Computed values

AuCa2Cu [#123] by optPBE-vdW => unit cell volume 93.72 Å³, number of formula units Z 1, volume per atom 23.43 Å³
Ag3Au4Pd5 [#115] by r2SCAN => cell volume 195.8 Å³, number of formula units Z 1
PdSn2Sr [#63] by r2SCAN => unit-cell volume (16 atoms) 420.6 Å³
F2H4K2MgZn [#139] by MS-PBEl => unit cell volume 267.8 Å³, number of formula units Z 2
WPt6Ti5 [Cmmm] by PET-OMat-S (machine-learned potential) => volume of the unit cell 372.5 Å³, number of atoms in the cell 24, volume per atom 15.52 Å³
wurtzite aluminum monophosphide [#186] by PET-OMAD-S+D3(BJ) (machine-learned potential) => cell volume V 79.86 Å³, number of formula units Z 2
OsSeS [P21/c] by r2SCAN => unit-cell volume 204.4 Å³, number of formula units Z 4, volume per atom 17.03 Å³
RhZn2In [I-4m2] by HSE06 => unit-cell volume 124.1 Å³, number of formula units Z 2
Br5CaITh [#1] by HSE06+D3(BJ) => volume of the unit cell (8 atoms) 284.9 Å³, volume per atom 35.61 Å³
titanium disulphide [#136] by SevenNet-l3i5 (machine-learned potential) => conventional cell volume (Z = 2) 119.7 Å³, volume per atom 19.95 Å³
CdMg5Te6 [P3m1] by PET-OMat-S (machine-learned potential) => cell volume 418.2 Å³, number of atoms in the cell 12, volume per atom 34.85 Å³
rhombohedral KNbO3 [R3m] by vdW-DF-C09 => unit cell volume (hexagonal axes, Z = 3) 192.1 Å³
C2InMgZr4 [#187] by PBEsol => unit cell volume (8 atoms) 146.2 Å³, volume per atom 18.28 Å³
AlCrSe3 [#36] by r²SCAN+rVV10 => unit cell volume (Z = 4) 448.4 Å³
dihafnium silicide [#140] by PBEsol => unit cell volume 218.0 Å³, number of formula units Z 4
RhTl2 [#140] by PBE => cell volume V 267.5 Å³, number of atoms in the cell 12